- monoclinic BaCuCdF₇ (P2₁/c): r2SCAN+U conventional cell volume (40 atoms) 551.2 Å³, volume per atom 13.78 Å³
- tetragonal B₅N₄P (I4̄m2): DFT-r2SCAN unit cell volume 138.2 Å³, number of formula units Z 2
- monoclinic Cd₄TeSe₂S (Pm): DFT-r2SCAN unit cell volume 235.8 Å³, number of formula units Z 1
- Cu10MgO2(PO4)6 (P-1): r2SCAN+U cell volume V 491.9 Å³, number of formula units Z 1
- orthorhombic Hf₂NbTa₂C₅ (Imm2): DFT-r2SCAN cell volume (Z = 2) 232.7 Å³
- Sn3Ge2Pb (I-4m2): mBEEF volume of the unit cell 379.4 Å³, number of atoms in the cell 12
- BeAl2P2 (P63/mmc): DFT-r2SCAN unit cell volume 170.5 Å³, number of formula units Z 2, volume per atom 17.05 Å³
- CoSbS (P213): r2SCANh conventional cell volume 197.5 Å³, number of atoms in the cell 12
- monoclinic calcium metavanadate (C2/m): vdW-DF2 volume of the conventional unit cell 270.6 Å³, number of formula units Z 2
- cubic ZrFe₄Au (F4̄3m): SCAN+rVV10 unit cell volume 329.1 Å³, number of atoms in the cell 24
- monoclinic NiAu₅ (P2/m): EAM (force field) volume of the conventional unit cell 96.36 Å³, number of atoms in the cell 6
- tetragonal CoNi₂AgAl₄ (P4/mmm): PET-OMat-S (machine-learned potential) unit-cell volume (Z = 1) 104.1 Å³
- orthorhombic ZrTiTaGe₂ (Cmmm): BEEF-vdW unit cell volume 349.3 Å³, number of formula units Z 4, volume per atom 17.47 Å³
- ScSe5 (Cmcm): DFT-r2SCAN volume of the unit cell 647.0 Å³, number of atoms in the cell 24
- CH4N2O (Pnma): r2SCAN+D3(BJ) unit cell volume (32 atoms) 253.2 Å³, volume per atom 7.911 Å³
- rhombohedral cesium iodate (R3m): BLYP unit cell volume (hexagonal axes, Z = 3) 348.5 Å³, volume per atom 23.24 Å³
- BSc2N3 (P3m1): DFT-PBEsol conventional cell volume (Z = 1) 69.06 Å³
- monoclinic K₂PbZn₂S₄ (C2/m): DFT-r2SCAN cell volume V 451.6 Å³, number of formula units Z 2
- rhombohedral HgCdSTe (R3m): DFT-r2SCAN unit cell volume (hexagonal axes) 730.7 Å³, number of formula units Z 6
- monoclinic SrLaPt₄ (C2/m): SG4 unit cell volume 271.2 Å³, number of formula units Z 2
- tetragonal Pb₂HfTiO₆ (P4/mmm): DFT-PBEsol unit-cell volume 129.5 Å³, number of formula units Z 1, volume per atom 12.95 Å³
- rock salt hafnium nitride (Fm3̄m): DFT-r2SCAN unit cell volume 92.64 Å³, number of formula units Z 4, volume per atom 11.58 Å³
- tetragonal Ti₄FePd₃ (P4/mmm): DFT-PBEsol unit cell volume (8 atoms) 115.1 Å³
- tetragonal Rb₂NaPrAs₂ (P4̄m2): DFT-r2SCAN conventional cell volume (Z = 1) 205.3 Å³